Hf2VS2Se4 (Cm), +1% biaxial strain in the (001) plane | r²SCAN+D3(BJ) | first-shell Se bond distance (max.) 2.744 Å | lattice strain perpendicular to the (001) planes -0.581 %